DFT results

compound & symmetry & theory & remark & result \\
\hline
hexagonal PrYCl$_{6}$ & #174 & r²SCAN & 4f moments left out & magnetic moment 0.00 μB per formula unit \\
orthorhombic SmPtGe & #62 & r²SCAN & 4f moments left out & net moment per formula unit 0.00 μB \\
tetragonal Y$_{2}$BiO$_{2}$ & #139 & r²SCAN+rVV10 & - & total magnetic moment per formula unit 0.00 μB \\
trigonal TlNiGaF$_{6}$ & #149 & r²SCAN & another spin order may be lower & total magnetic moment 2.00 μB per formula unit \\
tetragonal MgMnSb$_{2}$ & #129 & r²SCAN & - & net moment m per formula unit 0.00 μ_B \\
ZrMoS3Te & P3m1 & PBEsol & - & net moment per formula unit 0.00 μB \\
monoclinic Li$_{2}$NiZrO$_{4}$ & #12 & PW91 & another spin order may be lower & magnetic moment 2.0 μB/formula unit \\
monoclinic BaS$_{2}$ & #15 & HSEsol & - & net moment m per formula unit 0.00 μ_B \\
orthorhombic ScZr$_{2}$Rh$_{2}$ & #63 & r²SCAN & - & magnetic moment 0.3 μB/formula unit \\
tetragonal Ru$_{6}$Au$_{7}$Ge$_{2}$Si$_{3}$ & #123 & r²SCAN & - & net moment m per formula unit 0.00 μ_B \\
orthorhombic FeCo$_{2}$Ni & #65 & PBE & another spin order may be lower & total spin moment 6.49 μB per formula unit \\
orthorhombic CsYCdSe$_{3}$ & #63 & r²SCAN+rVV10 & - & net moment per formula unit 0.00 μB \\
SmTh3N4 & R-3m & r²SCAN & 4f moments left out & total magnetic moment 0.00 μB per formula unit \\
cubic RhNiAuZn & #216 & PBE & another spin order may be lower & net moment per formula unit 0.68 μB \\
tetragonal Cs$_{2}$VCl$_{5}$Br & #107 & vdW-DF2 & another spin order may be lower & net moment m per formula unit 1.00 μ_B \\
tetragonal Zr$_{2}$Co$_{5}$GeB$_{2}$ & #127 & r²SCAN & - & magnetic moment 0.00 μB/formula unit \\
monoclinic Bi$_{2}$ScS$_{4}$Br & #12 & vdW-DF-cx & - & net magnetic moment 0.00 μB per formula unit \\
tetragonal Y$_{2}$O$_{3}$ & #137 & r²SCAN & - & total spin moment 0.00 μB/formula unit \\
monoclinic KAg$_{7}$Mn$_{2}$O$_{6}$ & #12 & r²SCAN & another spin order may be lower & magnetic moment 7.74 μB/formula unit \\
Ba2SrB18 & P4/mmm & r²SCAN & - & magnetic moment 0.00 μB per formula unit \\
cubic BaSrHgSn & #216 & r²SCAN & - & net moment per formula unit 0.00 μB \\
orthorhombic SrAu$_{2}$SiSe$_{4}$ & #23 & r²SCAN+rVV10 & - & total magnetic moment 0.00 μB/formula unit \\
Rb2CuVCl6 & P-3m1 & LDA & - & total spin moment 2.0 μB per formula unit \\
triclinic Al$_{2}$Si$_{2}$O$_{5}$F$_{4}$ & #1 & r²SCAN & - & net magnetic moment 0.00 μB/formula unit \\